{"compound": "Ca2HfO4", "space_group": "Pbam, #55", "method": "DFT (r2SCAN)", "share of the positive part of the expansion at 300 K that modes with a negative Grüneisen parameter cancel, by r2SCAN [%]": 0.00, "mean linear thermal expansion at 300 K in the full quasi-harmonic approximation by r2SCAN [10⁻⁶/K]": 10.5, "thermal pressure coefficient from 300 to 1000 K by r2SCAN [MPa/K]": 4.46}